rhombohedral SnBiSe$_3$ (space group R$\bar{3}$) by optB88-vdW → volume of the conventional unit cell (hexagonal axes, 30 atoms) 914.4 Å³
YNbN2S (space group P-6m2) by GGA-PBEsol → volume of the conventional unit cell 145.3 Å³, number of formula units Z 2
trigonal Te (space group P3121) by SevenNet-0 (machine-learned potential) (remark: doubtful: it relaxed to a cell whose proportions differ from the given one's by over 8%) → volume of the conventional unit cell 99.16 Å³, number of atoms in the cell 3
Mo3Ru (space group P4/mmm) by OFR2 → volume of the conventional unit cell 60.12 Å³, number of atoms in the cell 4
Ba2Nb2O7 (space group C2/m) by DFT-LDA → volume of the conventional unit cell (22 atoms) 428.5 Å³, volume per atom 19.48 Å³
Sc2ZnS (space group Cmcm) by r²SCAN → volume of the conventional unit cell 296.3 Å³, number of atoms in the cell 16
V3Cr (space group P4/mmm) by HSE → volume of the conventional unit cell (Z = 1) 50.05 Å³, volume per atom 12.51 Å³
AlAs by GGA-PBEsol → volume of the conventional unit cell 183.4 Å³, number of atoms in the cell 8
trigonal TaTiC (space group P3m1) by GGA-PBEsol → volume of the conventional unit cell 39.39 Å³, number of atoms in the cell 3, volume per atom 13.13 Å³
rhombohedral Ca$_3$La$_3$YS$_8$ (space group R$\bar{3}$m) by r²SCAN+rVV10 → volume of the conventional unit cell (hexagonal axes) 1140 Å³, number of formula units Z 3
Ge3Si2C3 (space group P3m1) by GGA-PBE → volume of the conventional unit cell 110.9 Å³, number of atoms in the cell 8, volume per atom 13.86 Å³
tetragonal Mg$_4$Te$_3$Se (space group P$\bar{4}$m2) by r²SCAN+rVV10 → volume of the conventional unit cell 251.1 Å³, number of formula units Z 1
rhombohedral AuIrS$_2$ (space group R$\bar{3}$m) by GGA-PBEsol → volume of the conventional unit cell (hexagonal axes, Z = 3) 227.0 Å³
ZnO by r²SCAN+rVV10 → volume of the conventional unit cell (Z = 2) 46.80 Å³
tetragonal HfW$_2$CrN$_2$ (space group P4mm) by r²SCAN → volume of the conventional unit cell (6 atoms) 71.00 Å³
rhombohedral MgMn$_4$S$_3$Se$_2$ (space group R3m) by MACE-MPA-0 (machine-learned potential) (remark: not the ground state) → volume of the conventional unit cell (hexagonal axes, 30 atoms) 729.5 Å³